DFT results

When amorphous aluminum hafnium oxide (Al0.59Hf0.41O1.705) is calculated with r²SCAN+rVV10 (remark: a learned potential made the glass), the average Born effective charge of Al is 2.93 e, the average Born effective charge of Hf is 4.76 e and the average Born effective charge of O is -2.16 e.
When orthorhombic Au6TiSc5 (Immm, #71) is calculated with r2SCAN meta-GGA, the Fermi-level density of states g(EF) in the presence of SOC is 0.69 per eV per atom.
We ran r2SCAN meta-GGA on rhombohedral Pt2CoSc4 (R-3m, #166) and found that its density of states at the Fermi level is 0.43 per eV per atom.
When tetragonal LiTi2Sb3 (P-4m2, #115) is calculated with PET-OMAD-S (machine-learned potential), the enthalpy of formation is -0.43 eV/atom.
When orthorhombic PdPbO2 (Imma, #74) is calculated with r²SCAN with spin–orbit coupling (remark: The undoped crystal's own electrons and holes change the coefficient by 10 μV/K or more up to 10¹⁹ per cm³ at 300 K, up to 10²⁰ at 600 K and up to 10²⁰ at 900 K, and the second set's often at heavier doping and lower temperature too. Those values hang on the overlap, and on giving electrons and holes the same relaxation time. r2SCAN can close a real gap. HSE06 gives these bands a gap of 0.94 eV), the undoped conductivity σ divided by scattering time τ at 300 K is 1.1 ×10¹⁸ per Ω m s, the undoped conductivity σ divided by scattering time τ at 600 K is 2.9 ×10¹⁸ per Ω m s and the undoped conductivity σ divided by scattering time τ at 900 K is 5.5 ×10¹⁸ per Ω m s.
We ran HSE06 hybrid DFT on orthorhombic AsPSe3 (Ima2, #46) and found that its calculated Eg is 1.94 eV.
We ran HISS on the (11-20) surface of KNaCu2Te2 (P-3m1) (8.8 Å film) and found that its calculated min. direct gap is 2.834 eV.
We ran r²SCAN+rVV10 on monoclinic C2H3AgN4 (C2/c, #15) and found that its elastic shear modulus is 10.0 GPa, its E is 27.4 GPa, its Poisson's ratio (μ) is 0.37, its crystal density is 3.17 g cm⁻³, its bulk modulus B is 27.9 GPa and its universal anisotropy index A^U is 18.